{"compound": "M'-type yttrium tantalate", "method": "PET-OMAD-S (machine-learned potential)", "volume of the unit cell (Z = 2) [Å³]": 145.2}
{"compound": "CaSiO2", "space_group": "Imma", "method": "DFT (r2SCAN)", "volume of the unit cell [Å³]": 218.2, "number of atoms in the cell": 16}
{"compound": "Sn4Pb", "space_group": "P-3m1", "method": "MACE-MPA-0 (machine-learned potential)", "volume of the unit cell [Å³]": 142.4, "number of formula units Z": 1, "volume per atom [Å³]": 28.48}
{"compound": "FeNi3B4", "space_group": "Cm", "method": "MACE-MPA-0 (machine-learned potential)", "volume of the unit cell [Å³]": 126.4, "number of atoms in the cell": 16}